tetragonal yttrium cobalt platinum germanide (Y$_{2}$CoPt$_{4}$Ge$_{3}$) (space group P$\bar{4}$m2, No. 115) was studied in r²SCAN + spin-orbit coupling, where its orbital moment μ$_{L}$ of Co for spins parallel to the c axis equals 0.068 μ_B, its Y orbital moment for magnetization along the a axis equals 0.000 μ_B and its Co orbital moment for magnetization along the a axis equals 0.068 μ_B.

Within r²SCAN + spin-orbit coupling, tetragonal intermetallic MoFeNi$_{14}$ (space group P4/mmm, No. 123) is found to have a Mo orbital moment for magnetization along the a axis of 0.004 μ_B.